| Formula | Symmetry | Functional | Cell volume V (hexagonal axes, 42 atoms) [Å³] |
|---|---|---|---|
| Mg2ScAl3O8 | R-3m | PBEsol | 424.3 |